Cs2SnTe3O12 (space group R-3m) was studied in r²SCAN, where its basal-plane hole effective mass equals 4.7 m_e and its hole effective mass along c equals 2.3 m_e.

C$_{11}$H$_{14}$ClNOS (space group P2$_1$, monoclinic) was studied in r2SCAN+rVV10, where its hole effective mass at 3 degrees from the crystallographic a direction equals 7.9 m_e and its hole mass along the b-axis equals 38 m_e.